Simulation summary

Compound; Space group; Theory; Cell volume V [Å³]; Number of formula units Z; Volume per atom [Å³]
EuH2; Pnma; DFT-PBEsol; 148.5; 4; 12.38